Simulation summary

Q: What does DFT (r2SCAN) give for dilute-limit Zn incorporation in AuCaMg$_{2}$ (Cmcm, orthorhombic) (remark: it replaces Au)?
A: The heat of solution ΔH$_{sol}$ at the solubility limit is -0.02 eV and the volume change is -0.9 Å³ per solute atom.

Q: What does DFT (r2SCAN) give for dilute-limit Mg incorporation in CaIrZn$_{3}$ (P4/nmm, tetragonal) (remark: it replaces Zn)?
A: The heat of solution ΔH$_{sol}$ at the solubility limit is 0.45 eV and the volume change is 3.7 Å³ per solute atom.

Q: What does DFT (r2SCAN) give for a dilute Ga solute in Mn2CoGe (Imm2) (remark: it replaces Ge)?
A: The heat of solution ΔH$_{sol}$ at the solubility limit is -0.23 eV and the volume change is 0.1 Å³ per solute atom.

Q: What does DFT (r2SCAN) give for a dilute Sr solute on Mo's site in Mo2C (P-31m)?
A: The heat of solution ΔH$_{sol}$ at the solubility limit is 3.56 eV and the volume change is 12.1 Å³ per solute atom.

Q: What does DFT (r2SCAN) give for dilute-limit Au incorporation in ordered Zr$_{0.5}$Ti$_{0.5}$N (P4/mmm, tetragonal) (remark: it replaces Ti)?
A: The heat of solution ΔH$_{sol}$ at the solubility limit is 2.97 eV and the volume change is 6.7 Å³ per solute atom.

Task: estimate the DFT (r2SCAN) result for dilute-limit Ga incorporation in Hf$_{3}$Si$_{2}$ (P4/mbm, tetragonal) (remark: it replaces Si).
Answer: heat of solution ΔH$_{sol}$ at the solubility limit 0.14 eV and volume change 2.6 Å³ per solute atom

Task: estimate the DFT (r2SCAN) result for dilute-limit Te incorporation in Hf$_{2}$PdSb$_{3}$ (P-4m2, tetragonal) (remark: it replaces Pd).
Answer: heat of solution ΔH$_{sol}$ at the solubility limit -0.07 eV and volume change 10.7 Å³ per solute atom

Q: What does DFT (r2SCAN) give for a dilute S solute in L12 Ni3Pt (Pm-3m) (remark: it replaces Pt)?
A: The heat of solution ΔH$_{sol}$ at the solubility limit is 1.51 eV, the volume change is -1.8 Å³ per solute atom and the magnetic moment of the solute atom is 0.1 Bohr magnetons.